Calculated properties

At the B1WC level, K2Au2ZrTe4 [P2] (C222 order with 50% unlike pairs) (remark: doubtful: it includes the strain energy of another functional's geometry) shows an energy relative to the C222 order with 100% unlike pairs of 130.3 meV/atom.